HfNiS$_3$Sn (Cmcm, #63) by r²SCAN+rVV10 -> nearest neighbours (Ni–S) 2.25 Å, nearest neighbours (Hf–S) 2.51 Å, nearest neighbours (Ni–Sn) 2.68 Å
Al$_2$EuGe (Pnma, #62) by r2SCAN -> electrons per atom (filled shells, Ge 4s) 1.2, band centre from the Fermi level (filled shells, Ge 4s) -9.16 eV, electrons per atom (filled shells, Ge 4p) 2.9, band centre from the Fermi level (filled shells, Ge 4p) -3.28 eV
F$_9$PdRb$_3$Zn$_2$ (P-3m1, #164) by r2SCAN -> mean electron mass 3.10 m_e
ferrous chromite (I4$_1$/amd, #141) by r²SCAN+U -> magnetisation 0.31 T; vs experiment: FeCr2O4 (spinel, Fd-3m): saturation moment per atom 0.11 μB
Ca3SnBi4 (Pmn21) by r²SCAN+rVV10 -> nearest neighbours (Sn–Bi) 3.01 Å, nearest neighbours (Ca–Sn) 3.22 Å, nearest neighbours (Ca–Bi) 3.26 Å
As$_4$CdIn$_4$Se (R3m, #160) by r²SCAN with spin–orbit coupling (remark: The undoped crystal's own electrons and holes change the coefficient by 10 μV/K or more up to 10¹⁸ per cm³ at 300 K, up to 10¹⁹ at 600 K and up to 10²⁰ at 900 K, and the second set's often at heavier doping and lower temperature too. Those values, of which some even have their sign reversed, hang on the gap, and on giving electrons and holes the same relaxation time. r2SCAN usually makes a gap too narrow. HSE06 gives these bands a gap of 0.35 eV) -> undoped Seebeck coefficient (300 K) -120 μV/K, undoped Seebeck coefficient (600 K) -106 μV/K, undoped Seebeck coefficient (900 K) -102 μV/K
C$_5$GeSi$_6$ (P31m, #157), +1.5% shear strain between [1-100] and [0001] by HSE06 -> lowest optical phonon at the zone centre (negative if imaginary) 189.0 cm⁻¹
AuRhSb$_6$ (C2/m, #12) by r²SCAN+rVV10 -> electrons per atom (filled shells, Sb 5p) 3.2, band centre from the Fermi level (filled shells, Sb 5p) -3.66 eV
Ga$_8$Yb$_3$ (Immm, #71) by r2SCAN -> resistivity times mean free path along worst axis 45.1 ×10⁻¹⁶ Ω m²
Ag$_2$Ga$_2$Sr (P4/nmm, #129) by r2SCAN -> volume 21.8 Å³/atom
GaN$_2$SSc$_4$ (P-6m2, #187) by r2SCAN -> states at the Fermi level 0.40 per eV per atom
LiCmTiO4 (P4/nmm) by r2SCAN -> energy of formation -3.23 eV/atom
N$_3$Sc$_2$Y (P-3m1, #164) by derived from DFT (r²SCAN) -> band gap of the r2SCAN run from which G0W0 starts 0.34 eV
CaRh3SnGe (P-6m2) by r2SCAN -> resistivity times mean free path along worst axis 32.9 ×10⁻¹⁶ Ω m²
β-gallium sesquiselenide (Cc, #9), +1.6% biaxial strain in the (001) plane, other dimensions held by r2SCAN (remark: without LO-TO splitting) -> top optical phonon 279 cm-1
SiSeS (Ima2) by r2SCAN (remark: signs depend on the cell's orientation) -> second-harmonic coefficient (d33) -3.04 pm/V, second-harmonic coefficient (d32) -0.65 pm/V, second-harmonic coefficient (d31) -0.54 pm/V
O$_4$SbSeV (P2$_1$2$_1$2, #18) by r²SCAN+U+rVV10 -> energy of formation -1.43 eV/atom
Cs$_2$Mo$_7$O$_{22}$ (C2/c, #15) by r²SCAN shifted to the HSE06 gap -> onset of direct absorption at 1 per μm 4.40 eV, calculated onset above band gap 0.24 eV, onset of direct absorption at 10 per μm 4.84 eV, direct absorption at 589 nm 0.00 per μm, efficiency of an ideal solar cell 0.5 μm thick by direct absorption 0.0 %
SrCuNb2O6F (I-4m2), holes by r²SCAN with spin–orbit coupling (remark: The undoped crystal's own electrons and holes change the coefficient by 10 μV/K or more up to 10²⁰ per cm³ at 300 K, up to 10²¹ at 600 K and up to 10²¹ at 900 K, and the second set's often at heavier doping and lower temperature too. Those values, of which some even have their sign reversed, hang on the gap, and on giving electrons and holes the same relaxation time. r2SCAN usually makes a gap too narrow. HSE06 gives these bands a gap of 1.28 eV; The holes are so heavy that they may hop rather than move in bands, which the calculation assumes) -> Seebeck coefficient at 600 K (doping 1e+18 per cm³) -200 μV/K, Seebeck coefficient at 600 K (doping 1e+19 per cm³) -201 μV/K, Seebeck coefficient at 600 K (doping 1e+20 per cm³) -188 μV/K, Seebeck coefficient at 600 K (doping 1e+21 per cm³) 115 μV/K
V$_{0.75}$Cr$_{0.25}$ (Im-3m, #229), random alloy by r2SCAN -> volume 12.9 Å³/atom
AgBi$_2$ClS$_3$ (P2$_1$/m, #11) by HSE06 with spin–orbit coupling -> undoped Seebeck coefficient (900 K) 86 μV/K
stannic fluoride (I4$_1$/a, #88), at 300 K by r2SCAN -> median free path (heat carriers) 23 nm, median speed (heat carriers) 2.3 km/s, median lifetime (heat carriers) 8.7 ps
Mg$_3$O$_4$Zn (Cm, #8), interstitial magnesium, in the growth that favours it most by r²SCAN with HSE06 band edges (remark: further charges may be stable) -> formation energy with Fermi level at valence band top (charge +2) -2.00 eV
Pd$_3$RhZn$_4$ (Pmmm, #47) by r2SCAN -> electrons per atom (filled shells, Rh 4d) 8.8, band centre from the Fermi level (filled shells, Rh 4d) -2.27 eV, electrons per atom (filled shells, Pd 4d) 9.6, band centre from the Fermi level (filled shells, Pd 4d) -3.42 eV, electrons per atom (filled shells, Zn 3d) 10, band centre from the Fermi level (filled shells, Zn 3d) -7.40 eV